Calculations on TiCoP (space group Pnma) with r2SCAN + SOC (remark: The undoped crystal's own electrons and holes change the coefficient by 10 μV/K or more up to 10²¹ per cm³ at 300 K, up to 10²¹ at 600 K and up to 10²¹ at 900 K, and the second set's often at heavier doping and lower temperature too. Those values, of which some even have their sign reversed, hang on the overlap, and on giving electrons and holes the same relaxation time. r2SCAN can close a real gap. HSE06 gives these bands no gap) yield a ratio of c-axis electrical conductivity to relaxation time at 300 K without doping of 23 ×10¹⁸ per Ω m s, a ratio of c-axis electrical conductivity to relaxation time at 600 K without doping of 32 ×10¹⁸ per Ω m s and a ratio of c-axis electrical conductivity to relaxation time at 900 K without doping of 39 ×10¹⁸ per Ω m s.

Calculations on Sr$_2$CrNpO$_6$ (space group No. 2) with r2SCAN+U yield a modulus of the chromium nuclear quadrupole coupling e²Qq/h of 1.67 MHz and a highest nuclear quadrupole resonance frequency of chromium of 0.870 MHz.

With r2SCAN+rVV10, we obtain for the rhombohedral NaErS$_2$(0001)/trigonal Ag$_2$BaS$_2$(10-11) interface, fit 2 an interfacial work of separation of 0.532 J/m^2, a shortest distance across the interface of 2.56 Å and an interfacial dipole of -1.72 eV.

Calculations on Ca$_2$AuIn$_8$ (space group No. 123) with r²SCAN yield a magnetic moment per atom of 0.00 μB per atom.

Calculations on HfSi on top of ZnS(110) with r2SCAN with HSE06 band edges (remark: this method failed a lab check: a barrier's change between two contacts on one III–V crystal; this method failed a lab check: a barrier's change between two nitrides or other such compounds on Si or Ge) yield an n-SBH of 0.24 eV and a p-SBH of 3.12 eV.

Calculations on an In vacancy in Cu$_2$ZnIn$_2$S$_5$ (space group No. 8) (at (0.8, 0, 0.82), Wyckoff 2a) with r2SCAN with HSE06 band edges (remark: further charges may be stable) yield a triple acceptor level (-2/-3) above E$_v$ of 0.80 eV and a triple acceptor level (-2/-3) below E$_c$ of 0.36 eV.

Calculations on Sr2FeAuO6 (space group C2/m) with r2SCAN+U yield a magnetic moment per atom of 0.00 μB per atom.

With r2SCAN+rVV10 shifted to the HSE06 gap, we obtain for Sb4O2S3 (space group P-1) a calculated absorption threshold measured from the band-gap energy of 0.16 eV, a direct absorption edge (α = 10 μm⁻¹) of 2.09 eV, an absorption coefficient at 589 nm from direct transitions of 11 per μm and an ideal PCE at 0.5 μm absorber thickness (direct transitions only) of 27.5 %.

With r2SCAN+rVV10, we obtain for B$_4$O$_3$N$_2$ (space group No. 1) a B$_0$ of 95 GPa.

Calculations on Sc$_2$PdIn (space group No. 123) with r²SCAN yield a spectral position of the reflectivity minimum of 420 nm and a reflectance at the local minimum of the reflection spectrum of 35 %.

Calculations on CrNi$_7$As$_2$Te$_2$ (space group No. 139) with r²SCAN yield a Cr 3d electron count per atom (filled states) of 5.1, an occupied Cr 3d band centre relative to E$_F$ of -2.26 eV, a Ni 3d electron count per atom (filled states) of 8.8, an occupied Ni 3d band centre relative to E$_F$ of -2.22 eV, an As 4s electron count per atom (filled states) of 1.7 and an occupied As 4s band centre relative to E$_F$ of -11.55 eV.

With HSE06 + SOC, we obtain for a MgSe$_{0.8125}$Te$_{0.1875}$/AlAs$_{0.6875}$Sb$_{0.3125}$ heterostructure on a (110) InP substrate (remark: this method failed a lab check: barrier for electrons) a barrier height for electrons going from the first layer to the second layer of 0.002 eV.

Calculations on NaGdTiO$_4$ (space group No. 57) with HSE06 yield a calculated electronic band gap of 4.23 eV.

Calculations on Re2O7 (space group P212121) with RPBE (remark: it relaxed far from the starting structure) yield a formation energy of -1.50 eV atom⁻¹. Experiment gives Re2O7 (P212121) a formation enthalpy of -297.5 kcal/mol (298 K).

With r2SCAN+rVV10, we obtain for Bi$_2$Se$_3$ (dibismuth triselenide) (space group No. 11) (absolute temperature 300 K) a size of cubic forces relative to harmonic forces in per cent for classical thermal motion of 21, a percentage of the inverse lifetime of heat-carrying phonons due to four-phonon collisions of 10 and an off-diagonal contribution to lattice thermal conductivity in percent of 20.

Calculations on YScMg (space group No. 63) with r²SCAN yield an EFG V$_{zz}$ (Y) of 1.51 ×10²¹ V/m², a η$_Q$(Y) of 0.44, an EFG V$_{zz}$ (Sc) of 0.32 ×10²¹ V/m², a η$_Q$(Sc) of 0.74, a modulus of the scandium nuclear quadrupole coupling e²Qq/h of 1.70 MHz and a highest nuclear quadrupole resonance frequency of scandium of 0.343 MHz.